DFT results

formula	symmetry	theory	result
TlNb8P4Se8	P-6m2	r2SCAN+rVV10	unit cell volume (Z = 1) 468.9 Å³; volume per atom 22.33 Å³
Au3Cu3Sn2	Pmm2	vdW-DF-C09	unit cell volume 133.0 Å³; number of atoms in the cell 8
PbSiP2	R3m	r2SCAN+rVV10	unit cell volume (hexagonal axes) 313.2 Å³; number of atoms in the cell 12; volume per atom 26.10 Å³
RbKZn3Te4	Ima2	r2SCAN+rVV10	unit cell volume 1135 Å³; number of atoms in the cell 36
Tl2SbF5	Cm	PBE0	unit cell volume (16 atoms) 323.0 Å³
chalcopyrite BeSnN2	-	r2SCAN+rVV10	unit cell volume (16 atoms) 175.0 Å³
RbYS2	R-3m	MACE-MPA-0 (machine-learned potential)	unit cell volume (hexagonal axes, 12 atoms) 334.7 Å³; volume per atom 27.89 Å³
Sc4GeTe4	C2/m	r2SCAN+rVV10	unit cell volume (18 atoms) 477.5 Å³
TaMnCoRu	F-43m	r²SCAN	unit cell volume 225.0 Å³; number of atoms in the cell 16
Rb2ZnCdAs2	P-4m2	SCAN	unit cell volume (6 atoms) 165.7 Å³; volume per atom 27.62 Å³
ZrNb3O6	R-3	MACE-MPA-0 (machine-learned potential)	unit cell volume (hexagonal axes) 871.2 Å³; number of formula units Z 6
Bi3Se4	R-3m	PBE+D3(BJ)	unit cell volume (hexagonal axes) 594.5 Å³; number of atoms in the cell 21; volume per atom 28.31 Å³
Rb4LiCe3S8	R-3m	r2SCAN+rVV10	unit cell volume (hexagonal axes, Z = 3) 1339 Å³; volume per atom 27.89 Å³
TiMnRu2	P4/mmm	MACE-MPA-0 (machine-learned potential)	unit cell volume (4 atoms) 56.16 Å³; volume per atom 14.04 Å³
BaMg2Ag3	Cmcm	r²SCAN	unit cell volume (Z = 4) 601.7 Å³
HfAuZn2	F-43m	MACE-MPA-0 (machine-learned potential)	unit cell volume (Z = 4) 271.6 Å³
HMnOI	Cmc21	GGA-PBEsol	unit cell volume (Z = 4) 255.0 Å³
SnHg2Cd3Se6	C2	GGA-PBEsol	unit cell volume (Z = 2) 553.0 Å³; volume per atom 23.04 Å³
Tl2HgTiSe4	P2/m	r2SCAN+rVV10	unit cell volume 202.8 Å³; number of formula units Z 1
Sr3Sc2O7	I4/mmm	LAK	unit cell volume (24 atoms) 357.9 Å³; volume per atom 14.91 Å³
Ga5N2P2As	Cm	MACE-MPA-0 (machine-learned potential)	unit cell volume (Z = 2) 348.1 Å³
Na2Cr2PuS6	C2/m	r²SCAN	unit cell volume 460.2 Å³; number of atoms in the cell 22
Y2Ga3ScN6	C2	GGA-PBEsol	unit cell volume 275.1 Å³; number of formula units Z 2
Si5Ge4Sn	R3m	r²SCAN	unit cell volume (hexagonal axes) 672.9 Å³; number of atoms in the cell 30
Ba2P	R-3m	GGA-PBEsol	unit cell volume (hexagonal axes) 433.7 Å³; number of atoms in the cell 9
In2S	P21/m	HSEsol	unit cell volume (6 atoms) 142.3 Å³
BAlN2	P3m1	PET-MAD-S 1.6+D3(BJ) (machine-learned potential)	unit cell volume (4 atoms) 32.56 Å³
Mn5GeSb2	P21/m	r²SCAN	unit cell volume (16 atoms) 299.8 Å³
KTlAu2I4	I222	HSE	unit cell volume 671.5 Å³; number of formula units Z 2
Ta2Mo4RuIr	Pmmm	vdW-DF3-opt1	unit cell volume (8 atoms) 125.7 Å³; volume per atom 15.71 Å³
InGa2Al3As6	Cm	PET-OMAD-S (machine-learned potential)	unit cell volume (Z = 2) 568.1 Å³; volume per atom 23.67 Å³
YNi2Ga	R-3m	MACE-MPA-0 (machine-learned potential)	unit cell volume (hexagonal axes, 12 atoms) 205.4 Å³